formula	symmetry	functional	result
Mg2SeTe	P4/mmm	DFT-PBEsol	unit-cell volume 92.55 Å³; number of atoms in the cell 4; volume per atom 23.14 Å³
intermetallic Hf2Rh2Au	P4/mbm	DFT (r2SCAN)	unit-cell volume (10 atoms) 176.1 Å³
silver boride Ag2B	P6_3/mmc	vdW-DF3-opt1	unit-cell volume 83.49 Å³; number of atoms in the cell 6
scandium hafnium nitride Sc2HfN	Immm	hybrid DFT (HSE06)	unit-cell volume (Z = 2) 145.3 Å³
Zr2TiNiPd3As4	Pm	DFT (r2SCAN)	unit-cell volume 189.0 Å³; number of formula units Z 1
cesium tin iodide Cs6SnI2	Fm-3m	DFT-PBE	unit-cell volume 2655 Å³; number of atoms in the cell 36
L12 Pt3Y	Pm-3m	DFT (r2SCAN)	unit-cell volume (Z = 1) 68.71 Å³
Tl2CuCrSe4	C2/c	r²SCAN+rVV10	unit-cell volume 818.6 Å³; number of formula units Z 4; volume per atom 25.58 Å³